Simulation summary

CuFe(PO4)2 [P2_1/m, no. 11]; r2SCAN+U; maximum spin moment within an atomic sphere 3.98 Bohr magnetons
V2Ru3In [P4/mmm, no. 123]; r2SCAN; V 3d orbital occupancy per atom 3.7; centre of gravity of the occupied V 3d states with respect to the Fermi energy -3.02 eV; Ru 4d orbital occupancy per atom 7.4; centre of gravity of the occupied Ru 4d states with respect to the Fermi energy -3.26 eV; In 5s orbital occupancy per atom 1.0; centre of gravity of the occupied In 5s states with respect to the Fermi energy -7.11 eV
ZrPdIn [P63/mmc]; r2SCAN; shear modulus G 45.4 GPa; tensile modulus 122 GPa; Poisson's ratio 0.34; crystal density 9.12 g/cc; incompressibility K 125 GPa; universal anisotropic index 0.71
normal spinel dimagnesium titanate, H interstitial; r2SCAN with HSE06 band edges; (−/+) level relative to the valence band maximum 4.30 eV; (−/+) level's depth below the conduction band minimum 2.00 eV
In4GaAsBi4 [R3m, no. 160]; r2SCAN (remark: without LO-TO splitting); maximum zone-center phonon frequency (no LO-TO splitting) 196 cm⁻¹
Na2SiS3 [Cmc21]; r2SCAN; crystal density 1.974 g/cc; average nearest-neighbor distance ⟨dNN⟩ 2.334 angstrom; unit cell dimension a 12.93 angstrom; unit-cell parameter b 7.645 angstrom; c 5.796 angstrom; avg. NN distance at the Na site (4 neighbors) 2.815 angstrom
Ag2CdSiS2Se2 [C2], +0.8% uniaxial strain along [010]; r2SCAN; me* 0.17 mₑ
Cu4FeGaRh4O11 [P3m1, no. 156]; r2SCAN+U; B0 188 GPa
rhombohedral GeTe(11-20)/cubic C(110) junction; r2SCAN+rVV10 with HSE06 band edges; valence band offset ΔEv (positive if lower in C) 1.48 eV; conduction band offset ΔEc (positive if lower in C) -3.12 eV
rhombohedral tetraaluminium tricarbide, calculated at 600 K; r2SCAN; cubic force at classical thermal amplitudes (% of harmonic) 18; four-phonon scattering as a percentage of all scattering of heat-carrying phonons 9; percentage of κ_lat carried by phonon coherences 4
KPd2Pb [P6_3/mmc, no. 194]; r2SCAN; shear modulus G 14 GPa; tensile modulus 37 GPa
C13H11NO4 [P-1, no. 2]; HSE06; calculated E_gap 2.94 eV